Computed values

r²SCAN gives O12 W1 Y6 (space group R$\bar{3}$, No. 148) a magnetic moment of 0.00 μB/formula unit. r²SCAN+rVV10 predicts that vacancy-ordered double perovskite Cs$_2$PtBr$_6$ has a magnetic moment of 0.00 μB/formula unit. r²SCAN+rVV10 predicts that O4 Sc3 (space group Cmmm, No. 65) has a total magnetic moment of 0.00 μB per formula unit. r²SCAN predicts that Au3 Cs2 (space group Immm, No. 71) has a total spin moment of 0.00 μB/formula unit. GGA-PBE predicts that 1T-CrSe$_2$ has a total spin moment of 2.22 μB per formula unit. GGA-PBE gives La1 Lu2 O6 Ti1 (space group P3m1, No. 156) (remark: another spin order may be lower) a total spin moment of 1.0 μB/formula unit. GGA-PBEsol predicts that CrTaC2 (space group P4/mmm) (remark: another spin order may be lower) has a net magnetic moment of 2.02 μB per formula unit. GGA-PBEsol predicts that Cu2 Ni1 Rh1 (space group Fm$\bar{3}$m, No. 225) (remark: another spin order may be lower) has a magnetic moment of 1.28 μB per formula unit. r²SCAN+U predicts that Au1 Cu16 La15 O48 (space group Cm, No. 8) has a magnetic moment per formula unit of 0.00 μB. r²SCAN predicts that Cr3 Ni1 P4 (space group P$\bar{1}$, No. 2) (remark: not the ground state) has a total magnetic moment of 3.78 μB/formula unit. HSE06+D3 predicts that Br1 F1 Pb1 (space group P4/nmm, No. 129) has a magnetic moment of 0.00 μB/formula unit. r²SCAN+D4 gives Bi1 C1 I3 O2 (space group P4/mmm, No. 123) a magnetic moment per formula unit of 0.00 μB. GGA-PBEsol predicts that HfNiSiAs (space group P4/nmm) has a magnetic moment of 0.16 μB per formula unit. r²SCAN gives Fe1 Ge2 Ti6 (space group P$\bar{6}$2m, No. 189) a total spin moment per formula unit of 0.00 μB. r²SCAN+rVV10 gives Be2 Ge1 N4 Si1 (space group I$\bar{4}$, No. 82) a net magnetic moment of 0.00 μB/formula unit. GGA-PBE predicts that Fe1 Mn7 Ni8 (space group Fmmm, No. 69) (remark: another spin order may be lower) has a net moment of 34.41 μB/formula unit. r²SCAN0 gives Ag7 Bi8 Cs1 F32 (space group Imm2, No. 44) a total magnetic moment of 0.00 μB/formula unit. r²SCAN+U gives Ca2 Fe2 O5 (space group Pmc2$_1$, No. 26) a magnetic moment of 0.00 μB per formula unit. r²SCAN predicts that Nb1 Ni2 Sc1 Sn2 (space group R3m, No. 160) has a net moment per formula unit of 0.00 μB. GGA-PBEsol gives As2 Cs1 H1 Ti2 (space group P4/mmm, No. 123) a total magnetic moment of 0.00 μB per formula unit. r²SCAN predicts that Rb2Ag2F5 (space group P4/mmm) has a net magnetic moment of 0.26 μB per formula unit. r²SCAN predicts that B1 Os1 Pt3 (space group R$\bar{3}$m, No. 166) has a magnetic moment of 0.00 μB/formula unit. SCAN+rVV10 predicts that Fe5 Pd1 Pt1 (space group Cm, No. 8) (remark: another spin order may be lower) has a total spin moment of 15.24 μB/formula unit. r²SCAN+rVV10 gives Cs1 F3 Sn1 (space group R3c, No. 161) a magnetic moment per formula unit of 0.00 μB. r²SCAN+U predicts that Rb5GdMo4O16 (space group P2/m) (remark: the magnetic order is undecided) has a magnetic moment of 7.00 μB per formula unit. r²SCAN+U gives Ni2 O4 Pt1 (space group P222$_1$, No. 17) a magnetic moment per formula unit of 0.00 μB. GGA-PBE gives La2Co2AlAs (space group P4mm) (remark: another spin order may be lower) a total spin moment of 0.83 μB per formula unit. GGA-PBEsol gives Dy2 S2 Te1 (space group I4/mmm, No. 139) (remark: another spin order may be lower) a magnetic moment of 9.77 μB per formula unit. r²SCAN gives orthorhombic CoSe$_2$ (space group Pnnm, No. 58) a total spin moment of 1.00 μB/formula unit. r²SCAN predicts that Pu3Al (space group Pm-3m) has a M$_{tot}$ per f.u. of 17.55 μB. r²SCAN predicts that Lu1 O4 Ta1 (space group P2$_1$/c, No. 14) has a net moment of 0.00 μB/formula unit. r²SCAN gives FeLa2BiO6 (space group R-3) (remark: another spin order may be lower) a total spin moment of 5.0 μB/formula unit.